Task: estimate the r2SCAN result for TiAs (P63/mmc).
Answer: phonon-limited resistivity at 300 K 36.9 μΩ cm

Task: estimate the r2SCAN result for LaScNi₂Si₂ (P3̄m1, #164).
Answer: phonon-limited resistivity at 300 K 32.0 μΩ cm

Q: What does PBEsol give for Mg₂TiZn₆ (P6/mmm, #191)?
A: The phonon-limited resistivity at 300 K is 23.9 μΩ cm.

Task: estimate the r2SCAN result for LaOs₂Si₂ (I4/mmm, #139).
Answer: phonon-limited resistivity at 300 K 19.0 μΩ cm

Task: estimate the r2SCAN result for Ba₂SrMg (P4/mmm, #123) (in the unit cell of Ba₂SrZn).
Answer: phonon-limited resistivity at 300 K 76.0 μΩ cm

Q: What does r2SCAN give for Au₄Ag (I4/mmm, #139)?
A: The phonon-limited resistivity at 300 K is 3.2 μΩ cm.

Q: What does r2SCAN give for Y2RhSi3 (P63/mmc)?
A: The phonon-limited resistivity at 300 K is 35.0 μΩ cm.

Task: estimate the r2SCAN result for Hf₄AuN₂S (P6̄m2, #187).
Answer: phonon-limited resistivity at 300 K 43.3 μΩ cm

Q: What does r2SCAN give for Ca₃Ni₇Zn₂ (R3̄m, #166)?
A: The phonon-limited resistivity at 300 K is 35.0 μΩ cm.

Q: What does r2SCAN give for MgPt5As (P4/mmm)?
A: The phonon-limited resistivity at 300 K is 15.0 μΩ cm.

Task: estimate the PBEsol result for Rh₃In (I4/mmm, #139).
Answer: phonon-limited resistivity at 300 K 50.6 μΩ cm

Task: estimate the PBEsol result for RuCuP (F4̄3m, #216) (in the unit cell of RuPdP).
Answer: phonon-limited resistivity at 300 K 16.6 μΩ cm

Task: estimate the PBEsol+SOC result for A15 Nb3Pt (Pm-3n).
Answer: phonon-limited resistivity at 300 K 280.0 μΩ cm

Task: estimate the r2SCAN result for WRu₂Cu (Pmmm, #47).
Answer: phonon-limited resistivity at 300 K 17.0 μΩ cm

Task: estimate the r2SCAN result for La₃Ni₂B₂N₃ (I4/mmm, #139).
Answer: phonon-limited resistivity at 300 K 28.0 μΩ cm

Q: What does r2SCAN give for Nb₂MoAl (Ama2, #40) (in the unit cell of W₂MoAl) (remark: doubtful)?
A: The phonon-limited resistivity at 300 K is 109.4 μΩ cm.

Q: What does r2SCAN give for LaRu2GeSi (I4mm) (on the lattice of LaCo2GeSi)?
A: The phonon-limited resistivity at 300 K is 19.1 μΩ cm.

Task: estimate the r2SCAN result for DyNiGe (Pnma, #62).
Answer: phonon-limited resistivity at 300 K 43.0 μΩ cm

Q: What does r2SCAN give for LaY₂Cu₂Al₇ (R3̄m, #166)?
A: The phonon-limited resistivity at 300 K is 24.0 μΩ cm.

Task: estimate the r2SCAN result for V₃AlC₂ (P6₃/mmc, #194).
Answer: phonon-limited resistivity at 300 K 23.0 μΩ cm

Q: What does r2SCAN give for Sc₆Ir₂O (P2₁/c, #14)?
A: The phonon-limited resistivity at 300 K is 225.6 μΩ cm.

Task: estimate the r2SCAN result for ZrTe₄ (P4/mcc, #124).
Answer: phonon-limited resistivity at 300 K 91.0 μΩ cm

Q: What does PBEsol give for Au₂InSn₃ (P4̄m2, #115)?
A: The phonon-limited resistivity at 300 K is 18.7 μΩ cm.

Q: What does r2SCAN give for Ti₃Si₂ (P4/mbm, #127)?
A: The phonon-limited resistivity at 300 K is 31.0 μΩ cm.